DFT results

At the r²SCAN level, H substituting for O in rhombohedral LaGaO3 (R-3c) (1 in 18) shows an energy of substitution of 5.99 eV. According to r²SCAN, Sc substituting for Ca in CaIrFeGe2 (I-4m2) (1 in 5) has an energy of substitution of 0.28 eV. According to SevenNet-l3i5 (machine-learned potential), Br substituting for Te (4-fold site) in Cr4VTe8 (P-3m1) (1 in 16) has an energy of substitution of -0.17 eV. At the HSE level, an As_Ge center (site 2 of 3) in monoclinic Ti3Ta3Ge4 (titanium tantalum germanide) (C2) (1 in 12) shows an energy of substitution of -0.27 eV. According to BEEF-vdW, a Fe_Cr center in cubic VCr4Al intermetallic (F-43m) (1 in 16) has an energy of substitution of -0.11 eV. According to SevenNet-0 (machine-learned potential), a Ge_In center in tetragonal Ca2Cu3InGa4 intermetallic (P-4m2) (1 in 4) has an energy of substitution of -0.18 eV. At the PET-MAD-S 1.6 (machine-learned potential) level, a Ta_Sc center in rock-salt ScS (Fm-3m) (1 in 16) shows an energy of substitution of 3.30 eV. At the DFT-LDA level, a Se_P center (site 3 of 3) in monoclinic In2NP (Cm) (1 in 9) (remark: doubtful: it includes the strain energy of another functional's geometry) shows an energy of substitution of -0.44 eV. At the PET-OMat-S (machine-learned potential) level, a Cu_Mg center (site 2 of 2) in tetragonal Mg5Zn3O8 (magnesium zinc oxide) (I4/mmm) (1 in 10) shows an energy of substitution of 4.74 eV. According to r2SCAN+D3(BJ), a Cl_Br center in monoclinic CuAs7PS7Br (P2_1/c) (1 in 4) has an energy of substitution of -0.27 eV. According to r²SCAN, Ge substituting for P (6-fold site) in In2PSb (P-1) (1 in 9) has an energy of substitution of 0.50 eV. According to r²SCAN, a P_Te center (site 1 of 2) in trigonal Hf2Se3Te (P3m1) (1 in 8) (remark: doubtful: it includes the strain energy of another functional's geometry) has an energy of substitution of 0.89 eV. According to GGA-PBEsol, a Ga_Si center in orthorhombic TiPdSi (titanium palladium silicide) (Pnma) (1 in 16) has an energy of substitution of 0.90 eV. According to PET-MAD-S 1.6 (machine-learned potential), a Sb_S center in rhombohedral Ga2SeS (R3m) (1 in 7) (remark: doubtful: it includes the strain energy of another functional's geometry) has an energy of substitution of 1.96 eV. At the optB88-vdW level, a Pb_Al center in cubic IrCuAl2 intermetallic (Fm-3m) (1 in 16) (remark: doubtful: it includes the strain energy of another functional's geometry) shows an energy of substitution of 3.77 eV. At the PET-MAD-S 1.6 (machine-learned potential) level, a S_Te center in rhombohedral PtTe (platinum telluride) (R-3m) (1 in 14) (remark: doubtful: it includes the strain energy of another functional's geometry) shows an energy of substitution of 0.21 eV. According to HSE, Zn substituting for Ag in Fe2AgS3 (Cmce) (1 in 4) has an energy of substitution of -0.80 eV. According to HSE, a Bi_Ti center in r-TiAl2 (1 in 8) has an energy of substitution of 3.70 eV. At the OFR2 level, a Be_Bi center in anti-ThCr2Si2-type La2BiO2 (1 in 5) (remark: doubtful: it includes the strain energy of another functional's geometry) shows an energy of substitution of 3.04 eV. At the r²SCAN level, S substituting for Se in TiSe (P-6m2) (1 in 18) shows an energy of substitution of -0.64 eV. According to GAM, a Hg_Zn center in hexagonal Mg3Pt3Zn2 intermetallic (P6_3/mcm) (1 in 8) has an energy of substitution of 1.44 eV. At the SOGGA level, a Si_Al center in rhombohedral La4AgZn2Al intermetallic (R-3m) (1 in 4) (remark: doubtful: it includes the strain energy of another functional's geometry) shows an energy of substitution of -0.65 eV. At the GGA-PBEsol level, a Zn_Ag center in hexagonal Co3Ag intermetallic (P-6m2) (1 in 9) shows an energy of substitution of -1.06 eV. According to BEEF-vdW, a Ta_Sc center in tetragonal YSc2Pt9 intermetallic (P4/mmm) (1 in 4) (remark: doubtful: it includes the strain energy of another functional's geometry) has an energy of substitution of 0.92 eV.